Calculations on BaAu4Ge2 in C2/m with r2SCAN yield a conventional cell volume of 317.0 Å³ and a number of atoms in the cell of 14. With PBEsol, we obtain for TiSn2 in I4/mmm a conventional cell volume (Z = 2) of 123.2 Å³. Calculations on SrMgAuSi2 in I-4m2 with r2SCAN yield a conventional cell volume of 204.5 Å³, a number of formula units Z of 2 and a volume per atom of 20.45 Å³. With r2SCAN, we obtain for CsRbK2Cl4 in P2/m a conventional cell volume of 281.7 Å³, a number of atoms in the cell of 8 and a volume per atom of 35.22 Å³. With PBEsol, we obtain for Rb2KTa2NbO9 in P3m1 a conventional cell volume of 195.2 Å³ and a number of formula units Z of 1. With r2SCAN, we obtain for GaO in Pbca a conventional cell volume of 229.1 Å³, a number of formula units Z of 8 and a volume per atom of 14.32 Å³. With LDA, we obtain for wurtzite InAs a conventional cell volume of 109.9 Å³ and a number of formula units Z of 2. Calculations on C10H2F4O2Se in P-1 with PBEsol+D3(BJ) yield a conventional cell volume of 432.6 Å³ and a number of formula units Z of 2. Calculations on Nb2Ni3Si4 in P-3m1 with r2SCAN yield a conventional cell volume of 128.7 Å³, a number of formula units Z of 1 and a volume per atom of 14.30 Å³. With PBE, we obtain for Zn4SSe2Te in P3m1 a conventional cell volume (8 atoms) of 192.7 Å³. With SevenNet-l3i5 (machine-learned potential), we obtain for Co2PdGe in Fm-3m a conventional cell volume (Z = 4) of 204.2 Å³. Calculations on TiSiC2 in P63mc with SevenNet-l3i5 (machine-learned potential) yield a conventional cell volume (Z = 2) of 95.09 Å³.